First-principles data

We ran r²SCAN on Ac3UO6Cl3 [P63/m] and found that its electrons per atom (filled shells, U 5f) is 2.4, its band centre from the valence band top (filled shells, U 5f) is -2.06 eV, its electrons per atom (filled shells, O 2p) is 4.6, its band centre from the valence band top (filled shells, O 2p) is -2.22 eV, its electrons per atom (filled shells, Cl 3p) is 5.3 and its band centre from the valence band top (filled shells, Cl 3p) is -2.25 eV.

When Ti2WAl [Fm-3m, cubic] is calculated with r²SCAN, the electrons per atom (filled shells, Ti 3d) is 2.9, the band centre from the Fermi level (filled shells, Ti 3d) is -1.59 eV, the electrons per atom (filled shells, W 5d) is 5.2, the band centre from the Fermi level (filled shells, W 5d) is -1.64 eV, the electrons per atom (filled shells, Al 3p) is 2.6 and the band centre from the Fermi level (filled shells, Al 3p) is -2.55 eV.

We ran r²SCAN on Y3PtO [Cmcm, orthorhombic] and found that its electrons per atom (filled shells, Y 4d) is 1.9, its band centre from the Fermi level (filled shells, Y 4d) is -2.24 eV, its electrons per atom (filled shells, Pt 5d) is 8.9, its band centre from the Fermi level (filled shells, Pt 5d) is -3.64 eV, its electrons per atom (filled shells, O 2p) is 4.9 and its band centre from the Fermi level (filled shells, O 2p) is -5.58 eV.

We ran r²SCAN on ScRuIn5 [P4/mmm, tetragonal] and found that its electrons per atom (filled shells, In 5p) is 2.0 and its band centre from the Fermi level (filled shells, In 5p) is -3.43 eV.

We ran r²SCAN on LiSrAmTeO6 [Pc, monoclinic] and found that its electrons per atom (filled shells, Am 6d) is 1.1, its band centre from the valence band top (filled shells, Am 6d) is -4.17 eV, its electrons per atom (filled shells, Am 5f) is 6.2, its band centre from the valence band top (filled shells, Am 5f) is -0.72 eV, its electrons per atom (filled shells, Te 5s) is 0.7 and its band centre from the valence band top (filled shells, Te 5s) is -10.39 eV.

We ran r²SCAN on La6RuIr2Pt [R3, rhombohedral] and found that its electrons per atom (filled shells, Ir 5d) is 8.0, its band centre from the Fermi level (filled shells, Ir 5d) is -2.58 eV, its electrons per atom (filled shells, Pt 5d) is 8.9 and its band centre from the Fermi level (filled shells, Pt 5d) is -3.62 eV.

When Ti2TeSe [P21/c] is calculated with r²SCAN, the electrons per atom (filled shells, Se 4p) is 4.6 and the band centre from the Fermi level (filled shells, Se 4p) is -4.79 eV.

When C12H10Cl2HgN2 [P-1] is calculated with r²SCAN+rVV10, the electrons per atom (filled shells, N 2p) is 3.6, the band centre from the valence band top (filled shells, N 2p) is -4.53 eV, the electrons per atom (filled shells, H 1s) is 0.7, the band centre from the valence band top (filled shells, H 1s) is -5.72 eV, the electrons per atom (filled shells, Hg 5d) is 10 and the band centre from the valence band top (filled shells, Hg 5d) is -5.23 eV.

When SrY4Al5 [P4/mmm] is calculated with r²SCAN, the electrons per atom (filled shells, Y 4d) is 2.2, the band centre from the Fermi level (filled shells, Y 4d) is -2.11 eV, the electrons per atom (filled shells, Al 3p) is 2.3 and the band centre from the Fermi level (filled shells, Al 3p) is -2.01 eV.

When Ca3YMn3O3(BO3)4 [Pm, monoclinic] is calculated with r²SCAN+U, the electrons per atom (filled shells, O 2p) is 5.1 and the band centre from the valence band top (filled shells, O 2p) is -3.88 eV.

When LaInTe2 [R3m] is calculated with r²SCAN+rVV10, the electrons per atom (filled shells, Te 5s) is 1.7, the band centre from the valence band top (filled shells, Te 5s) is -10.93 eV, the electrons per atom (filled shells, Te 5p) is 4.5 and the band centre from the valence band top (filled shells, Te 5p) is -2.48 eV.

We ran r²SCAN on CuRh(SO4)2 [C2/m] and found that its electrons per atom (filled shells, O 2p) is 4.6 and its band centre from the Fermi level (filled shells, O 2p) is -5.82 eV.